DFT results

compound  symmetry  functional  calculated smallest direct gap [eV]
Sc2S2Se  #166  HSE06+D3(BJ)  3.273
RbInSbH  #156  HLE17  0.860